Calculations on intermetallic Mg$_3$Au$_3$Al$_2$ [P6$_3$/mcm] with r²SCAN yield a real permittivity ε′ at 633 nm of -19 and an imaginary dielectric function ε$_2$(633 nm) of 21. Calculations on Sc$_4$SeS$_3$ [P6$_3$/mmc] with r²SCAN yield a real permittivity ε′ at 633 nm of -8.5 and an imaginary dielectric function ε$_2$(633 nm) of 4.1. Calculations on zirconium tantalum boride (ZrTa$_2$B$_4$) [Immm] with r²SCAN yield a real permittivity ε′ at 633 nm of 2.8 and an imaginary dielectric function ε$_2$(633 nm) of 22. With r²SCAN, we obtain for intermetallic AgAl$_5$ [P4/mmm] a real permittivity ε′ at 633 nm of -37 and an imaginary dielectric function ε$_2$(633 nm) of 35. Calculations on intermetallic Mg$_3$Pd$_2$Cu [P4/mmm] with r²SCAN yield a real permittivity ε′ at 633 nm of -12 and an imaginary dielectric function ε$_2$(633 nm) of 7.2. With r²SCAN, we obtain for zirconium selenide (Zr$_2$Se$_3$) [C2/m] a real permittivity ε′ at 633 nm of 0.63 and an imaginary dielectric function ε$_2$(633 nm) of 4.9. With r²SCAN, we obtain for WRh8 [I4/mmm] a real permittivity ε′ at 633 nm of -18 and an imaginary dielectric function ε$_2$(633 nm) of 43. Calculations on hafnium rhodium antimonide (HfRh$_6$Sb) [P4/mmm] with r²SCAN yield a real permittivity ε′ at 633 nm of -3.8 and an imaginary dielectric function ε$_2$(633 nm) of 36.